Computed values

- CsAgSrBr4 (space group P21/m): r²SCAN+rVV10 distance to the next valence band 0.00 eV
- 6H-ZnS (space group P63mc), Li on Zn's site, site 2a at 0 0 0: r²SCAN with HSE06 band edges (remark: further charges may be stable) unpaired electrons (charge 0) 1, unpaired electrons (charge -1) 0.00
- Zn5In (space group Cmmm): r²SCAN colour CIELAB (L*) 92, colour CIELAB (a*) 6, colour CIELAB (b*) 0.00, colour CIELAB (C*) 6
- Be3B6C2 (space group R-3c): r²SCAN volume 7.9 Å³ per atom
- Cr4AlSi (space group P4/mmm): r²SCAN electrons per atom (filled shells, Cr 3d) 5.2, band centre from the Fermi level (filled shells, Cr 3d) -2.73 eV, electrons per atom (filled shells, Al 3p) 2.3, band centre from the Fermi level (filled shells, Al 3p) -3.93 eV, electrons per atom (filled shells, Si 3p) 2.8, band centre from the Fermi level (filled shells, Si 3p) -4.87 eV
- Mg2ZnS3 (space group Cc), n-type carriers: HSE06+SOC Seebeck coefficient at 300 K (doping 1e+18 per cm³) -316 μV/K, Seebeck coefficient at 300 K (doping 1e+19 per cm³) -138 μV/K, Seebeck coefficient at 300 K (doping 1e+20 per cm³) -36 μV/K
- Lu2B4O9 (space group P-1): r²SCAN+rVV10 density 6.76 g/cm³, energy above competing phases 29 meV/atom, cohesive energy 7.12 eV/atom
- GdMn4Al8 (space group I4/mmm): r²SCAN nearest neighbours (Mn–Al) 2.58 Å, nearest neighbours (Gd–Al) 3.03 Å
- CaLa4Bi5 (space group Immm): r²SCAN+rVV10 resistivity times mean free path along worst axis 56.8 ×10⁻¹⁶ Ω m²
- HfZr2Ir3 (space group Immm): r²SCAN colour CIELAB (L*) 77, colour CIELAB (a*) 1, colour CIELAB (b*) 5, colour CIELAB (C*) 5
- SrCa2Pd6Pt3 (space group R-3m): r²SCAN field gradient Vzz (Sr) 8.81 ×10²¹ V/m², field gradient's asymmetry (Sr) 0.00, quadrupole coupling size (Sr) 65.0 MHz, highest NQR line (Sr) 10.8 MHz, field gradient Vzz (Ca) 0.59 ×10²¹ V/m², field gradient's asymmetry (Ca) 0.00
- La4AsP3 (space group Cmmm), (110) surface, ending in half a plane of AsP over 2 La: r²SCAN+rVV10 surface energy 1.66 J/m²